DFT results

At the r2SCAN+SOC level, substitutional beryllium on the tin site in Ti$_{3}$Sn [No. 221] (1-in-8 replacement) shows an energy of substitution of 1.45 eV.
According to DFT (r2SCAN), LaIn$_{3}$S$_{6}$ [No. 11] (300 K) has a v$_{median}$ of heat carriers along the axis of smallest κ of 1.5 km s⁻¹ and a median lifetime of the phonons responsible for heat conduction along the hardest heat-flow direction of 10 ps.
At the DFT (r2SCAN) level, CaCuAl$_{3}$ [No. 62] shows an Im ε$_{inter}$ at ħω = 0.5 eV of 41, an Im ε$_{inter}$ at ħω = 0.75 eV of 45, an Im ε$_{inter}$ at ħω = 1 eV of 31, an Im ε$_{inter}$ at ħω = 1.25 eV of 27, an Im ε$_{inter}$ at ħω = 1.5 eV of 34 and an Im ε$_{inter}$ at ħω = 2 eV of 32.
At the DFT (r2SCAN) level, YCu2AgP2 [P-3m1] shows an Im ε$_{inter}$ at ħω = 3 eV of 13 and an Im ε$_{inter}$ at ħω = 5 eV of 8.6.